Simulation summary

HISS gives CdHg$_3$STe$_3$ (Amm2) a unit cell volume of 513.4 Å³, a number of formula units Z of 2 and a volume per atom of 32.09 Å³. r2SCAN gives CsBrF$_2$ (R$\bar{3}$m) a unit cell volume (hexagonal axes) of 283.7 Å³ and a number of formula units Z of 3. HSE06 predicts that Ga4AsP3 (Amm2) has a conventional cell volume of 354.8 Å³ and a number of formula units Z of 2. SevenNet-0 (machine-learned potential) gives Sn2BiTaO6 (I4/m) a unit cell volume (20 atoms) of 303.6 Å³. rVV10 predicts that BiSb$_3$P$_4$Se$_4$ (P1) has a cell volume of 348.8 Å³ and a number of formula units Z of 1. PBEsol gives Ta$_3$TiC$_4$ (P4/mmm) a volume of the conventional unit cell (8 atoms) of 85.91 Å³. PBEsol+D3(BJ) gives copper gallium ditelluride (P3m1) a volume of the conventional unit cell of 104.0 Å³ and a number of formula units Z of 1. MACE-MPA-0 (machine-learned potential) predicts that MoRu (P$\bar{6}$m2) has a volume of the unit cell (2 atoms) of 29.78 Å³. rVV10 gives Rh$_5$Cu (P$\bar{3}$m1) a cell volume (Z = 1) of 84.92 Å³. PET-OMat-S (machine-learned potential) gives SrPb2SnTe4 (P4/mmm) a unit cell volume of 284.6 Å³ and a number of atoms in the cell of 8. LDA predicts that YAlF$_6$ (Fm$\bar{3}$m) has a cell volume (Z = 4) of 482.5 Å³. PBE predicts that Ta$_5$VN$_3$ (Cm) has a volume of the conventional unit cell of 234.8 Å³ and a number of atoms in the cell of 18.